## LiZr₂Rh₃ in P3̄m1
r²SCAN results
volume of the conventional unit cell: 96.42 Å³
number of formula units Z: 1

## C₈H₂₁NO₃Se in P1̄
r2SCAN+rVV10 results
unit cell volume (68 atoms): 535.2 Å³

## SiPd in I4̄m2
GGA-PBE results
cell volume (4 atoms): 63.81 Å³

## In₅PAs₄ in I4̄m2
SOGGA11 results
cell volume (20 atoms): 568.5 Å³

## Na₃LiS₄ in C222
vdW-DF3-opt1 results
cell volume V: 417.7 Å³
number of formula units Z: 2

## TaPF in P3m1
rev-vdW-DF2 results
unit cell volume: 50.10 Å³
number of atoms in the cell: 3

## RuNF₂ in P2₁/c
r2SCAN+rVV10 results
volume of the unit cell: 182.6 Å³
number of atoms in the cell: 16

## YNi₂In in P6₃/mmc
MACE-MPA-0 (machine-learned potential) results
cell volume V (Z = 2): 146.4 Å³